Calculated properties

HP-bismuth trioxide by HSE06 → magnetic moment 0.00 μB per formula unit